orthorhombic InZnCuTi (space group Pmmm) was studied in DFT-r2SCAN, where its Cu–In nearest-neighbor distance equals 2.79 Å and its Ti–Zn nearest-neighbor distance equals 2.79 Å.

hexagonal Cu3Pt2Ca (space group P6/mmm) was studied in DFT-r2SCAN, where its D(EF) equals 0.34 per eV per atom.

Sn replacing Bi in tetragonal bismuth(V) fluoride (space group I4/m) (in equilibrium with the phases into which the crystal would decompose) was studied in r2SCAN+rVV10 with HSE06 band edges, where its defect formation enthalpy with the Fermi energy at midgap equals 1.35 eV.

tetragonal SnGaAgTe4 (space group I-4) was studied in HSE06 + SOC, where its intrinsic Seebeck coefficient at 600 K with DOS scattering equals 170 μV/K and its intrinsic Seebeck coefficient at 900 K with DOS scattering equals 31 μV/K.

Within DFT-r2SCAN, HfZr3CN3 (space group Pm-3m) is found to have a n(N 2p) per atom summed over filled states of 4.2 and a normalized first moment of the occupied N 2p projected density of states about EF of -5.33 eV.

A 2D slab of monoclinic TiHfS2Se2 (space group Pm) (2 layers) was studied in r2SCAN+D3(BJ), where its average distance from each atom to its closest neighbor equals 2.500 Å, its vertical distance between the top and bottom atoms equals 9.063 Å and its average interlayer spacing equals 5.929 Å.

hexagonal magnesium monosulfide (space group P6_3/mmc) (on the lattice of MgSe) was studied in DFT-HSE06, where its calculated minimum vertical band gap equals 3.499 eV.

monoclinic Nb2La5O12 (space group C2/m) was studied in vdW-DF-cx (remark: doubtful: the cell may not be fully relaxed), where its electronic DOS in a window of about ±0.4 eV centered on the Fermi energy equals 0.111 states/eV per atom.